At the r2SCAN+rVV10 level, BaCuAgSb2 [I-4m2] shows an energy above hull of 84 meV/atom, a cohesive energy of 3.53 eV/atom, a states at Fermi level of 0.31 per eV per atom, an unenhanced Sommerfeld coefficient of 3.65 mJ/(mol K²), a density of 7.17 g/cm³ and a formation energy with spin-orbit coupling of -0.504 eV/atom.
According to PBEsol+DMFT, V2Zr2Se7Te [Pm] has an electronic heat capacity coefficient γ of 63.55 mJ/(mol K²).
At the DFT-r2SCAN level, Co₃MgB₂ [No. 191] shows an energy above hull of 24 meV/atom, a cohesive energy of 4.89 eV/atom, a states at Fermi level of 0.26 per eV per atom, an unenhanced Sommerfeld coefficient of 3.66 mJ/(mol K²) and a density of 6.22 g/cm³.
According to DFT-r2SCAN, Ir₄ScSr [No. 216] has an energy above hull of 112 meV/atom, a cohesive energy of 6.22 eV/atom, a states at Fermi level of 0.93 per eV per atom, an unenhanced Sommerfeld coefficient of 13.14 mJ/(mol K²), a density of 14.04 g/cm³ and a formation energy with spin-orbit coupling of -0.507 eV/atom.
At the DFT-r2SCAN level, Co₂₁Ge₂B₆ [No. 225] shows an isochoric heat capacity (50 K) of 90 J/(mol K), an isochoric heat capacity (100 K) of 296 J/(mol K), an isochoric heat capacity (200 K) of 522 J/(mol K), an isochoric heat capacity (298 K) of 612 J/(mol K), an isochoric heat capacity (600 K) of 690 J/(mol K) and an isochoric heat capacity (1000 K) of 710 J/(mol K).
At the PBEsol+DMFT level, Rh [P63/mmc] shows an electronic heat capacity coefficient γ of 3.942 mJ/(mol K²). When Rh (Fm-3m) is measured, the Sommerfeld coefficient is 4.9 mJ/(mol K²) (from 1.2 to 2.0 K data).
At the r2SCAN+rVV10 level, AmFrTe₄ [No. 125] shows an energy above hull of 10 meV/atom, a states at Fermi level of 0.49 per eV per atom, an unenhanced Sommerfeld coefficient of 6.84 mJ/(mol K²), a density of 7.01 g/cm³ and a formation energy with spin-orbit coupling of -0.990 eV/atom.
At the r2SCAN+U level, AgCuFe2O4 [P-6m2] shows a vibrational entropy (50 K) of 16.8 J/(mol K), a vibrational entropy (100 K) of 52.0 J/(mol K), a vibrational entropy (200 K) of 122.4 J/(mol K), a vibrational entropy (298 K) of 180.8 J/(mol K), a vibrational entropy (600 K) of 303.2 J/(mol K) and a vibrational entropy (1000 K) of 401.6 J/(mol K).
At the DFT-r2SCAN level, PdNa₃As₃ [No. 12] shows an energy above hull of 43 meV/atom, a cohesive energy of 2.78 eV/atom, a states at Fermi level of 0.30 per eV per atom, an unenhanced Sommerfeld coefficient of 4.97 mJ/(mol K²) and a density of 4.50 g/cm³.
According to PBEsol+DMFT, Sn₂InFe₃ [No. 191] (remark: not the ground state) has an electronic heat capacity coefficient γ of 196.20 mJ/(mol K²).
According to PBEsol+DMFT, ZnWV [No. 156] has an electronic heat capacity coefficient γ of 6.816 mJ/(mol K²).
At the DFT-r2SCAN level, IrLaGe₂ [No. 71] shows an energy above hull of 28 meV/atom, a cohesive energy of 5.57 eV/atom, a states at Fermi level of 0.42 per eV per atom, an unenhanced Sommerfeld coefficient of 3.96 mJ/(mol K²), a density of 9.64 g/cm³ and a formation energy with spin-orbit coupling of -0.865 eV/atom.
At the DFT-r2SCAN level, MnPt5P [P4/mmm] shows an energy above hull of 0.0 meV/atom, a cohesive energy of 5.55 eV/atom, a states at Fermi level of 0.40 per eV per atom, an unenhanced Sommerfeld coefficient of 6.58 mJ/(mol K²), a density of 16.63 g/cm³ and a formation energy with spin-orbit coupling of -0.508 eV/atom.
At the PBEsol+DMFT level, In₂Ti₆CN [No. 225] shows an electronic heat capacity coefficient γ of 21.33 mJ/(mol K²).
According to PBEsol+DMFT, TiZrSi [No. 139] (-1.2% isotropic strain within the (001) plane) has an electronic heat capacity coefficient γ of 7.746 mJ/(mol K²).
At the DFT-r2SCAN level, α-cristobalite gallium orthophosphate (GaPO4) shows a vibrational entropy (50 K) of 10.8 J/(mol K), a vibrational entropy (100 K) of 31.2 J/(mol K), a vibrational entropy (200 K) of 70.2 J/(mol K), a vibrational entropy (298 K) of 104.4 J/(mol K), a vibrational entropy (600 K) of 183.0 J/(mol K) and a vibrational entropy (1000 K) of 252.0 J/(mol K). As measured, GaPO4 (P3121) has a standard entropy of 105 J/(mol K) (298 K).
At the DFT-r2SCAN level, Rh₄Si₅ [No. 11] shows an energy above hull of 0.0 meV/atom, a cohesive energy of 5.77 eV/atom, a states at Fermi level of 0.13 per eV per atom, an unenhanced Sommerfeld coefficient of 2.79 mJ/(mol K²) and a density of 7.20 g/cm³. In experiments on it, the density is 7.32 g/cm³ (Rh4Si5 type).
According to PBEsol+DMFT, the (10-11) surface plane of Pd₃S₂ [No. 155] (4.4 Å thick film) has an electronic heat capacity coefficient γ of 5.815 mJ/(mol K²).
According to DFT-r2SCAN, Hf8Pd3Zn [P4/mmm] has an energy above hull of 0.0 meV/atom, a cohesive energy of 5.83 eV/atom, a states at Fermi level of 0.55 per eV per atom, an unenhanced Sommerfeld coefficient of 15.6 mJ/(mol K²), a density of 12.98 g/cm³ and a formation energy with spin-orbit coupling of -0.443 eV/atom.
At the DFT-r2SCAN level, Eu2Pd3Si [R-3m] shows an energy above hull of 17 meV/atom, a cohesive energy of 4.35 eV/atom, a states at Fermi level of 0.61 per eV per atom, an unenhanced Sommerfeld coefficient of 8.64 mJ/(mol K²) and a density of 9.49 g/cm³.
At the DFT-r2SCAN level, RuNi₂Ta [No. 123] shows an energy above hull of 0.0 meV/atom, a cohesive energy of 6.21 eV/atom, a states at Fermi level of 0.64 per eV per atom, an unenhanced Sommerfeld coefficient of 6.08 mJ/(mol K²), a density of 12.87 g/cm³ and a formation energy with spin-orbit coupling of -0.324 eV/atom.
At the PBEsol+DMFT level, Fe₆Mn [No. 12] (+1% uniaxial deformation along [010]) (remark: not the ground state) shows an electronic heat capacity coefficient γ of 53.074 mJ/(mol K²).
According to DFT-r2SCAN, Au₂MgCa₃ [No. 71] has an energy above hull of 58 meV/atom, a cohesive energy of 3.08 eV/atom, a states at Fermi level of 0.56 per eV per atom, an unenhanced Sommerfeld coefficient of 7.86 mJ/(mol K²), a density of 5.65 g/cm³ and a formation energy with spin-orbit coupling of -0.617 eV/atom.
At the DFT-r2SCAN level, Ga₂MgLa [No. 62] shows an energy above hull of 24 meV/atom, a cohesive energy of 3.44 eV/atom, a states at Fermi level of 0.42 per eV per atom, an unenhanced Sommerfeld coefficient of 4.00 mJ/(mol K²) and a density of 5.36 g/cm³.
At the PBEsol+DMFT level, TaVSiC₃ [No. 156] (-1% uniaxial deformation along [1-100]) shows an electronic heat capacity coefficient γ of 8.460 mJ/(mol K²).
At the DFT-r2SCAN level, CaAm₂B₂O₆ [No. 12] shows an energy above hull of 39 meV/atom, a cohesive energy of 6.21 eV/atom, a states at Fermi level of 0.03 per eV per atom, an unenhanced Sommerfeld coefficient of 0.8 mJ/(mol K²), a density of 7.73 g/cm³ and a formation energy with spin-orbit coupling of -2.893 eV/atom.
At the DFT-r2SCAN level, AgSbTeO₆ [No. 163] shows an isochoric heat capacity (50 K) of 36.9 J/(mol K), an isochoric heat capacity (100 K) of 72.9 J/(mol K), an isochoric heat capacity (200 K) of 130.5 J/(mol K), an isochoric heat capacity (298 K) of 166.5 J/(mol K), an isochoric heat capacity (600 K) of 206.1 J/(mol K) and an isochoric heat capacity (1000 K) of 217.8 J/(mol K).
At the PBEsol+DMFT level, Bi₂FeTa₆ [No. 189] shows an electronic heat capacity coefficient γ of 13.464 mJ/(mol K²).
At the DFT-r2SCAN level, Ga₅CuZr [No. 123] shows an energy above hull of 81 meV/atom, a cohesive energy of 3.66 eV/atom, a states at Fermi level of 0.35 per eV per atom, an unenhanced Sommerfeld coefficient of 5.67 mJ/(mol K²) and a density of 7.15 g/cm³.
According to DFT-r2SCAN, SrNi2Sn [Pmma] has an energy above hull of 119 meV/atom, a cohesive energy of 3.87 eV/atom, a states at Fermi level of 0.78 per eV per atom, an unenhanced Sommerfeld coefficient of 7.36 mJ/(mol K²), a density of 6.63 g/cm³ and a formation energy with spin-orbit coupling of -0.280 eV/atom.
According to DFT-PBEsol, ZrSi₂O₆ [No. 162] has a heat capacity at constant pressure at 300 K of 144.81 J/(mol K), an entropy at 298.15 K of 108.18 J/(mol K), a long-wavelength refractive index (mean over directions) of 2.053 and a birefringence (extraordinary less ordinary index) of 0.067.
According to PBEsol+DMFT, InCoIrHf [No. 216] has an electronic heat capacity coefficient γ of 22.788 mJ/(mol K²).